| Formula | Symmetry | Method | Exciton binding energy (lowest direct state) [eV] | Photon energy of the first optically allowed exciton resonance [eV] | Optical reflectivity at a wavelength of 589 nm [%] | 589 nm refractive index |
|---|---|---|---|---|---|---|
| Ag2HfWO6 | R3 | HSE06+BSE | 0.598 | 3.092 | 15.62 | 2.307 |